| formula | space group | method | reflection dip wavelength λ_dip [nm] | reflectivity at the dip wavelength [%] |
|---|---|---|---|---|
| FeCo2 | P4/mmm | r2SCAN meta-GGA | 510 | 48 |
| LuMn2Si2 | No. 139 | r2SCAN meta-GGA | 500 | 45 |
| KRh2Se4 | No. 10 | r²SCAN+rVV10 | 600 | 35 |
| ZrPd3Zn2 | P-3m1 | r2SCAN meta-GGA | 440 | 40 |
| V4CrCo | P4/mmm | r2SCAN meta-GGA | 490 | 56 |